DFT results

compound & symmetry & system & functional & density of states within about 0.2 eV of the Fermi energy [states/eV per atom] & spin polarisation of the electronic states near the Fermi level [%] & largest on-site spin moment [μB] \\
\hline
MnAgIn2Te4 & I-42m & +3% biaxial strain in the (001) plane, other dimensions held & r²SCAN & 0.364 & -58.69 & 4.222 \\